## ordered W0.5Mo0.5Al5 [P312]
EAM (force field) results
unit cell volume (12 atoms): 203.8 Å³
volume per atom: 16.98 Å³

## Rb4HClBr2 [P2/m]
r²SCAN results
unit cell volume (Z = 1): 296.5 Å³

## PbCdSb4O12 [P-31m]
SevenNet-l3i5 (machine-learned potential) results
unit cell volume: 258.7 Å³
number of atoms in the cell: 18

## DyNiAl2 [Cmcm]
r²SCAN results
unit cell volume: 281.3 Å³
number of atoms in the cell: 16
volume per atom: 17.58 Å³

## GdCuSTe [R-3m]
GGA-PBEsol results
unit cell volume (hexagonal axes): 553.7 Å³
number of atoms in the cell: 24

## half-Heusler lithium zinc phosphide
GGA-PBEsol results
unit cell volume: 182.2 Å³
number of atoms in the cell: 12
volume per atom: 15.18 Å³

## MoGa4 [F-43m]
r²SCAN results
unit cell volume (Z = 16): 1336 Å³
volume per atom: 16.70 Å³

## Cr2VSiO6 [P-1]
r²SCAN+U results
unit cell volume: 202.6 Å³
number of atoms in the cell: 20

## Sc3GaN4 [P-43m]
r²SCAN results
unit cell volume (8 atoms): 110.1 Å³
volume per atom: 13.77 Å³

## Li2NiMn3O8 [R-3m]
GGA-PBE results
remark: not the ground state
unit cell volume (hexagonal axes): 418.0 Å³
number of atoms in the cell: 42
volume per atom: 9.953 Å³

## B2 AuZn [Pm-3m]
GGA-PBEsol results
unit cell volume (Z = 1): 30.65 Å³

## hcp copper
r²SCAN results
unit cell volume: 22.97 Å³
number of atoms in the cell: 2
volume per atom: 11.49 Å³

## MnZr3N5 [C2/m]
r²SCAN+rVV10 results
unit cell volume: 414.0 Å³
number of formula units Z: 4

## HfNi2Si3 [P-4m2]
r²SCAN results
unit cell volume (6 atoms): 88.21 Å³

## Tl3BaCl5 [P4/nmm]
r²SCAN+rVV10 results
unit cell volume: 530.5 Å³
number of atoms in the cell: 18
volume per atom: 29.47 Å³

## In7GaSe8 [R3m]
vdW-DF results
unit cell volume (hexagonal axes): 1588 Å³
number of formula units Z: 3

## Rb3YP2 [Ibam]
r²SCAN results
unit cell volume: 907.0 Å³
number of formula units Z: 4

## Co5Ge3 [Cmmm]
r²SCAN results
remark: doubtful
unit cell volume: 185.0 Å³
number of formula units Z: 2

## Mg17HgSi9 [R3]
r²SCAN results
unit cell volume (hexagonal axes): 1718 Å³
number of atoms in the cell: 81

## Li11Sn4 [Pm-3m]
GGA-PBEsol results
unit cell volume: 274.9 Å³
number of atoms in the cell: 15

## FeNi3S8 [R-3]
GGA-PBEsol results
unit cell volume (hexagonal axes, 36 atoms): 491.6 Å³

## Ag3PTe4 [I-42m]
GGA-PBEsol results
unit cell volume: 471.2 Å³
number of formula units Z: 2
volume per atom: 29.45 Å³

## NiSn [P6_3/mmc]
r²SCAN results
unit cell volume: 68.00 Å³
number of formula units Z: 2

## FrIrF6 [R-3]
HSE results
unit cell volume (hexagonal axes): 495.0 Å³
number of atoms in the cell: 24